DFT results

Sm(CO3)(OH) [P212121]
functional: hybrid DFT (HSE06)
remark: 4f levels left out
calculated min. direct gap: 7.40 eV